First-principles data

Q: What does DFT-PBEsol give for cubic Pt<sub>7</sub>Pd in Fm-3m?
A: The unit-cell volume is 476.9 Å³ and the number of atoms in the cell is 32.

Task: estimate the DFT (r2SCAN) result for double perovskite Sr<sub>2</sub>GdNbO<sub>6</sub>.
Answer: unit cell volume (20 atoms) 286.8 Å³ and volume per atom 14.34 Å³

Q: What does PET-OMat-S+D3(BJ) (machine-learned potential) give for monoclinic ScCuSSe in C2/m?
A: The unit cell volume is 299.9 Å³ and the number of atoms in the cell is 16.

Q: What does r²SCAN+rVV10 give for 1T-silicon ditelluride in P-3m1?
A: The unit cell volume is 83.73 Å³ and the number of atoms in the cell is 3.

Task: estimate the PET-MAD-S 1.6 (machine-learned potential) result for ZrTiO4 in P-4m2.
Answer: unit cell volume 63.69 Å³, number of atoms in the cell 6 and volume per atom 10.61 Å³

Task: estimate the DFT (r2SCAN) result for trigonal Cu<sub>10</sub>GaAl<sub>6</sub> in P-31m.
Answer: unit cell volume 221.7 Å³ and number of formula units Z 1

Q: What does SevenNet-l3i5 (machine-learned potential) give for NaTi2O4 in Imm2?
A: The volume of the conventional unit cell (Z = 2) is 174.2 Å³ and the volume per atom is 12.44 Å³.

Task: estimate the rev-vdW-DF2 result for α-GeSe in Pnma.
Answer: volume of the unit cell 188.6 Å³, number of atoms in the cell 8 and volume per atom 23.57 Å³